Task: estimate the r²SCAN+U result for orthorhombic MnCr2IrO8 (#65).
Answer: asymmetry parameter η of the Mn EFG tensor 0.94, modulus of the manganese nuclear quadrupole coupling e²Qq/h 24.6 MHz, highest pure quadrupole resonance frequency of manganese 6.56 MHz, principal EFG component Vzz at the Cr site -4.27 ×10²¹ V/m² and asymmetry parameter η of the Cr EFG tensor 0.25

Q: What does r2SCAN give for FePt3O8 (P63mc)?
A: The 298 K rms displacement ⟨u_c²⟩^(1/2) of iron atoms is 0.072 angstrom, the root-mean-square displacement of iron perpendicular to the c axis at 298 K is 0.070 angstrom, the 298 K rms displacement ⟨u_c²⟩^(1/2) of platinum atoms is 0.068 angstrom, the root-mean-square displacement of platinum perpendicular to the c axis at 298 K is 0.051 angstrom, the 298 K rms displacement ⟨u_c²⟩^(1/2) of oxygen atoms is 0.082 angstrom and the root-mean-square displacement of oxygen perpendicular to the c axis at 298 K is 0.071 angstrom.

Q: What does r2SCAN give for orthorhombic Rh6ZnAl5 (#65)?
A: The interband ε2 at 0.5 eV is 13, the interband ε2 at 0.75 eV is 15, the interband ε2 at 1 eV is 21, the interband ε2 at 1.25 eV is 23, the interband ε2 at 1.5 eV is 21 and the interband ε2 at 2 eV is 16.

Task: estimate the r²SCAN with HSE06 band edges result for a Zn atom occupying a Mg lattice site in rutile magnesium fluoride (#136).
Answer: transition level ε(+/0) measured from the VBM 2.15 eV, transition level ε(+/0) measured down from the CBM 7.32 eV and transition level ε(0/2-) measured from the VBM 9.21 eV

Task: estimate the r2SCAN result for a pair of Ca_Te and Te_Ca antisite defects in carlfriesite (CaTe3O8) (charge: 0).
Answer: ΔE for site exchange of a nearby atom pair 1.49 eV

Q: What does r²SCAN+rVV10 with HSE06 band edges give for a C atom occupying an O lattice site in monoclinic iodosyl sulfate (SI2O6) (#15) (site 8f at 0.02 0.36 0.15, in equilibrium with the phases into which the crystal would decompose) (remark: further charges may be stable)?
A: The formation energy with the Fermi level at midgap is 9.07 eV.

Q: What does PBEsol give for tetragonal Mn3Ni (#139) (at 2 GPa) (remark: doubtful)?
A: The density of states N(E) averaged over approximately EF ± 0.2 eV is 1.093 states/eV per atom, the mean Fermi velocity ⟨vF⟩ is 2.842 10⁵ m/s, the spin polarization ratio near the Fermi energy is 32.55 % and the largest on-site spin moment is 1.393 Bohr magnetons.

Q: What does HSE06+SOC give for Si0.96875Ge0.03125/Si0.6875Ge0.3125 on Si(001)?
A: The conduction band offset (Si0.6875Ge0.3125 relative to Si0.96875Ge0.03125) is 0.092 eV, the valence band offset (Si0.96875Ge0.03125 relative to Si0.6875Ge0.3125) is -0.294 eV, the computed Eg(Si0.96875Ge0.03125) is 1.097 eV and the computed Eg(Si0.6875Ge0.3125) is 0.896 eV.